Calculated properties

tetragonal Rh5Sc2SiB2 (P4/mbm, no. 127) was studied in r2SCAN with spin–orbit coupling (remark: The undoped crystal's own electrons and holes change the coefficient by 10 μV/K or more up to 10²¹ per cm³ at 300 K, up to 10²¹ at 600 K and up to 10²¹ at 900 K, and the second set's often at heavier doping and lower temperature too. Those values, of which some even have their sign reversed, hang on the overlap, and on giving electrons and holes the same relaxation time. r2SCAN can close a real gap. HSE06 gives these bands no gap), where its carrier concentration n = p in the undoped material at 300 K equals 5.3e+21 cm⁻³, its carrier concentration n = p in the undoped material at 600 K equals 5.3e+21 cm⁻³ and its carrier concentration n = p in the undoped material at 900 K equals 5.4e+21 cm⁻³. Within r2SCAN with spin–orbit coupling, trigonal GaGeAsS (P3m1, no. 156) (remark: The undoped crystal's own electrons and holes change the coefficient by 10 μV/K or more up to 10¹⁸ per cm³ at 900 K, and the second set's often at heavier doping and lower temperature too. Those values hang on the gap, and on giving electrons and holes the same relaxation time. r2SCAN usually makes a gap too narrow. HSE06 gives these bands a gap of 1.50 eV) is found to have a carrier concentration n = p in the undoped material at 600 K of 1e+15 cm⁻³ and a carrier concentration n = p in the undoped material at 900 K of 8.6e+16 cm⁻³.